We ran r2SCAN+U on monoclinic H3La3O8V in P21/m, monoclinic and found that its electron effective mass is 5.60 electron masses.
We ran DFT (r2SCAN) on hexagonal Zr-Ni-Ir-Ga compound Zr3NiIr2Ga3 in P-62m, hexagonal and found that its electrons per atom (filled shells, Zr 4d) is 3.0, its band centre from the Fermi level (filled shells, Zr 4d) is -2.72 eV, its electrons per atom (filled shells, Ni 3d) is 8.8, its band centre from the Fermi level (filled shells, Ni 3d) is -2.05 eV, its electrons per atom (filled shells, Ir 5d) is 7.9 and its band centre from the Fermi level (filled shells, Ir 5d) is -3.21 eV.
When an O interstitial in triclinic O10Si3SrY2 in P-1, triclinic (at the chemical potential limit most favorable to the defect) is calculated with r2SCAN with HSE06 band edges (remark: further charges may be stable), the formation energy with Fermi level at valence band top (charge +1) is 1.64 eV, the formation energy with Fermi level at valence band top (charge 0) is 2.92 eV, the formation energy with Fermi level at valence band top (charge -1) is 5.71 eV and the formation energy with Fermi level at valence band top (charge -2) is 8.54 eV.
When TaNbNiPd in P4mm is calculated with DFT (r2SCAN), the reflectance (450 nm) is 59 %, the reflectance (550 nm) is 60 %, the reflectance (633 nm) is 57 % and the reflectance (650 nm) is 57 %.
We ran DFT (r2SCAN) on orthorhombic AsLiO4Rb2 in Cmc21, orthorhombic and found that its distance to the next valence band is 0.00 eV.
We ran DFT (r2SCAN) on AuIr7N16 in P1 and found that its density is 13.07 g/cm³, its energy above competing phases is 453 meV/atom, its cohesive energy is 4.97 eV/atom and its states at Fermi level is 0.24 per eV per atom.
We ran DFT-PBEsol on orthorhombic Ta-Mo-Cu-Al compound Ta2MoCu6Al3 in Cmmm, orthorhombic and found that its bulk modulus is 173 GPa.
When cubic cesium scandium ruthenium oxide Cs2ScRuO6 in Fm-3m, cubic is calculated with DFT-PBEsol, the formation energy is -1.73 eV per atom.
We ran r2SCAN+rVV10 on monoclinic indium chromium telluride InCrTe4 in C2/m, monoclinic and found that its elastic constant (C46) is -5.7 GPa.
When CaCu5-type Fe5Y is calculated with DFT (r2SCAN), the largest atomic moment is 2.77 μB, the magnetisation is 1.58 T, the size of the spin polarisation at Fermi level is 65 % and the lead of parallel spins over the best other order is 163 meV per magnetic atom.
When BaW2O6 in C2/m is calculated with hybrid DFT (HSE06), the calculated band gap is 2.50 eV.
When monoclinic barium strontium platinum telluride BaSr3Pt4Te4 in C2/m, monoclinic (uniaxial strain ∥ [010]: -1%) is calculated with r2SCAN+D3(BJ)-ATM, the volume is 26.7 Å³ per atom.
We ran hybrid DFT (HSE06) on tetragonal Hf-Ti-Al compound HfTiAl2 in P4/mmm, tetragonal (+3% shear, axes [001] and [110]) and found that its density of states within about 0.2 eV of the Fermi level is 0.560 states/eV per atom, its mean Fermi velocity is 5.300 10⁵ m/s, its energy relative to the unstrained cell is 5.514 meV/atom and its shear stress is 3.400 GPa.
When tetragonal tantalum vanadium nitride Ta2VN4 in I-4m2, tetragonal is calculated with DFT (r2SCAN) (remark: the magnetic order is undecided), the largest atomic moment is 1.13 μB, the magnetisation is 0.21 T, the size of the spin polarisation at Fermi level is 45 % and the lead of parallel spins over the best other order is 3.5 meV per magnetic atom.
We ran DFT (r2SCAN) on orthorhombic lanthanum indium oxide La3InO6 in Cmc21, orthorhombic and found that its elastic constant (C11) is 186 GPa, its elastic constant (C12) is 74.5 GPa, its elastic constant (C13) is 83.7 GPa, its elastic constant (C22) is 187 GPa, its elastic constant (C23) is 78.8 GPa and its elastic constant (C33) is 233 GPa.
When KHoBeF6 in P21/m is calculated with DFT (r2SCAN), the rms displacement along one axis at 298 K (K) is 0.135 Å, the rms displacement along one axis at 298 K (Ho) is 0.075 Å, the rms displacement along one axis at 298 K (Be) is 0.090 Å and the rms displacement along one axis at 298 K (F) is 0.122 Å.
When orthorhombic Y-Pt-Ga compound Y2Pt2Ga in Immm, orthorhombic is calculated with DFT (r2SCAN), the field gradient Vzz (Y) is 4.25 ×10²¹ V/m², the field gradient's asymmetry (Y) is 0.98, the field gradient Vzz (Ga) is 6.17 ×10²¹ V/m², the field gradient's asymmetry (Ga) is 0.88, the quadrupole coupling size (Ga) is 25.5 MHz and the highest NQR line (Ga) is 14.3 MHz.
When rhombohedral nickel palladium titanium oxide Ni2PdTiO6 in R3, rhombohedral (calculated at 600 K) is calculated with r2SCAN+U, the frequency below which heat is carried in 100 nm grains (50%) is 101 cm-1 and the frequency below which heat is carried in 100 nm grains (90%) is 216 cm-1.
We ran hybrid DFT (HSE06) on trigonal As2GaIn3N2 in P3m1, trigonal and found that its calculated band gap is 0.00 eV.
When the (100) facet of cubic quadruple perovskite BiMn7O12 (top layer half a plane of O, then BiMn3O4) is calculated with DFT (r2SCAN), the work function is 4.56 eV.
When monoclinic magnesium zirconium oxide Mg2ZrO4 in C2/m, monoclinic is calculated with DFT (r2SCAN), the elastic constant (C11) is 186 GPa, the elastic constant (C12) is 83.5 GPa, the elastic constant (C13) is 110 GPa, the elastic constant (C22) is 266 GPa, the elastic constant (C23) is 97.1 GPa and the elastic constant (C33) is 253 GPa.
We ran DFT (r2SCAN) on Au3Ag4 in Immm and found that its lattice constant a is 2.903 Å, its lattice constant b is 4.125 Å, its lattice constant c is 20.33 Å, its density is 13.95 g/cm³ and its mean distance to the nearest neighbour is 2.896 Å.
We ran r2SCAN+rVV10 with HSE06 band edges on CaZn2P2(0001) covered by cubic GeTe(111) and found that its valence offset (film less substrate) is 0.11 eV and its conduction offset (film less substrate) is -1.10 eV.
We ran DFT (r2SCAN) on tetragonal AsCu2PSi2Zr2 in P4mm, tetragonal and found that its field gradient Vzz (As) is 11.7 ×10²¹ V/m², its field gradient's asymmetry (As) is 0.00, its quadrupole coupling size (As) is 87.9 MHz, its highest NQR line (As) is 43.9 MHz, its field gradient Vzz (P) is 3.18 ×10²¹ V/m² and its field gradient's asymmetry (P) is 0.00.